NaLiSO4 (space group P1) by DFT-r2SCAN → mass per unit volume 2.48 g/cm3, cohesive energy Ec 4.37 eV atom⁻¹; vs measured: NaLiSO4 (hexagonal, P31c): density 2.54 g/cm³
Co5F14 (space group C2, no. 5) by DFT-r2SCAN → mass per unit volume 3.56 g/cm3, energy relative to competing phases 30 meV atom⁻¹, cohesive energy Ec 4.03 eV atom⁻¹
Mn3FeN (space group Pm-3m) by DFT-r2SCAN → mass per unit volume 6.50 g/cm3, cohesive energy Ec 4.08 eV atom⁻¹, DOS(EF) 0.339 per eV per atom
Au7Ge2K4 (space group R-3m, no. 166) by DFT-PBE → mass per unit volume 7.81 g/cm3, energy relative to competing phases -49 meV atom⁻¹, cohesive energy Ec 2.84 eV atom⁻¹, DOS(EF) 0.27 per eV per atom
ThAl2 (space group I41/amd) by DFT-r2SCAN → mass per unit volume 6.71 g/cm3, energy relative to competing phases -58 meV atom⁻¹, cohesive energy Ec 4.88 eV atom⁻¹, DOS(EF) 0.10 per eV per atom; vs measured: ThAl2 (P6/mmm): density 6.822 g/cm³ (X-ray density)
La3Pt4Ge4 (space group Immm) by DFT-r2SCAN → mass per unit volume 10.50 g/cm3, energy relative to competing phases 28 meV atom⁻¹, cohesive energy Ec 5.65 eV atom⁻¹, DOS(EF) 0.60 per eV per atom
Cd3CsLiS4 (space group R3m, no. 160) by DFT-r2SCAN → mass per unit volume 4.34 g/cm3, energy relative to competing phases 42 meV atom⁻¹, cohesive energy Ec 2.93 eV atom⁻¹
Cu12K4Se11 (space group I-42m, no. 121) by r2SCAN+rVV10 → mass per unit volume 4.83 g/cm3, energy relative to competing phases 76 meV atom⁻¹, cohesive energy Ec 3.52 eV atom⁻¹, DOS(EF) 0.43 per eV per atom